First-principles data

| crystal | space group | system | theory | remark | result |
|---|---|---|---|---|---|
| Ga1 In1 O2 | R-3m, no. 166 | - | HSE06 + spin-orbit coupling | - | intrinsic electron or hole concentration at room temperature 4.3e+18 cm^-3; intrinsic electron or hole concentration at 600 K 1.6e+19 cm^-3; intrinsic electron or hole concentration at 900 K 3.4e+19 cm^-3 |
| Cl5 Rb2 S1 W1 | I4mm, no. 107 | - | r2SCAN+U+rVV10 | - | maximum sphere-projected spin moment 0.66 μB |
| Ge5 Ti1 U3 | P6$_3$/mcm, no. 193 | - | DFT-r2SCAN | - | largest atom-resolved magnetic moment 2.09 μB; magnetic polarization J 0.14 T; unsigned degree of spin polarisation at E$_F$ 30 %; ferromagnetic stabilization energy relative to the lowest competing magnetic order -31 meV per magnetic atom |
| Ba2 F2 Te2 Zn1 | P-4m2, no. 115 | shear strain of +1.12% between the [001] and [100] directions | DFT-r2SCAN | - | frequency of the lowest Γ-point optical mode (negative values denote imaginary frequencies) 62.87 cm-1; orientationally averaged electronic relative permittivity ε$_r$,∞ 5.199; n$_{avg}$ (long-wavelength limit, mean over directions) 2.280 |
| Sr2Pt2In | Immm | - | DFT-r2SCAN | - | elastic constant C$_{11}$ 129 GPa; elastic constant C$_{12}$ 68.3 GPa; elastic constant C$_{13}$ 52.4 GPa; elastic constant C$_{22}$ 124 GPa; elastic constant C$_{23}$ 38.4 GPa; elastic constant C$_{33}$ 88.8 GPa |
| Mg1 Rh6 Sc5 | Immm, no. 71 | - | DFT-r2SCAN | - | V/N 16 Å^3/atom |
| Br8 Cs4 K1 Tl3 | R-3m, no. 166 | - | r2SCAN+rVV10 | - | E above hull 43 meV per atom; cohesive energy (E$_{coh}$) 3.03 eV/atom; volumetric mass density 4.62 g/cm³; DFT+SOC formation energy -1.559 eV/atom |
| MoPt9Cu2 | P4/mmm | - | DFT-r2SCAN | - | Mo 4d orbital occupancy per atom 5.1; centre of gravity of the occupied Mo 4d states with respect to the Fermi energy -3.55 eV; Pt 5d orbital occupancy per atom 8.9; centre of gravity of the occupied Pt 5d states with respect to the Fermi energy -3.63 eV; Cu 3d orbital occupancy per atom 9.7; centre of gravity of the occupied Cu 3d states with respect to the Fermi energy -2.13 eV |
| Au3 La2 Pd1 Sn2 | P3m1, no. 156 | 119Sn Mössbauer effect | DFT-r2SCAN | - | average isomer shift relative to CaSnO$_3$ or SnO$_2$ 1.84 mm/s |
| H4 Hf1 Lu1 | P4/mmm, no. 123 | - | DFT-r2SCAN | - | Hf quadrupolar coupling constant C$_Q$ (absolute value) 6.35 MHz; highest Hf NQR frequency 1.36 MHz; electric field gradient V$_{zz}$ at H -0.15 ×10²¹ V/m²; H-site field-gradient asymmetry parameter 0.94; H quadrupolar coupling constant C$_Q$ (absolute value) 0.010 MHz; highest H NQR frequency 0.010 MHz |
| Rh2 Sb1 Y2 | Immm, no. 71 | - | DFT-PBEsol | - | frequency of the lowest Γ-point optical mode (negative values denote imaginary frequencies) 85.25 cm-1; EPC constant λ 0.379; conduction-electron mean free path at room temperature 5.700 nm |
| La1 Pd9 Zr2 | P4/mmm, no. 123 | - | DFT-r2SCAN | - | Zr quadrupolar coupling constant C$_Q$ (absolute value) 2.64 MHz; highest Zr NQR frequency 0.793 MHz |
| RuCu5 | Cmmm | - | DFT-PBEsol | - | frequency of the lowest Γ-point optical mode (negative values denote imaginary frequencies) 146.3 cm-1 |
| CaAl2SiO6 | Cc | holes | r2SCAN + spin-orbit coupling | The holes are so heavy that they may hop rather than move in bands, which the calculation assumes | thermopower at room temperature for a doping level of 1e+18 cm⁻³ 791 μV K⁻¹; thermopower at room temperature for a doping level of 1e+19 cm⁻³ 593 μV K⁻¹; thermopower at room temperature for a doping level of 1e+20 cm⁻³ 395 μV K⁻¹; thermopower at room temperature for a doping level of 1e+21 cm⁻³ 202 μV K⁻¹ |
| amorphous Hf0.7Al0.3O1.35N0.34 on Si | - | - | dielectric-dependent PBE0 | a learned potential made the glass; this method failed its lab check | computed energy gap of the insulator 4.900 eV |
| Pb2AlNbO6 | Fm-3m | -1.2% uniaxial strain along [110] | GLLB-SC | - | computed electronic band gap 4.3 eV |